Simulation summary

At the HSE06 level, V4Al11O24 (space group R3, rhombohedral) (remark: the magnetic order is undecided) shows a magnetization M of 0.13 μB/atom.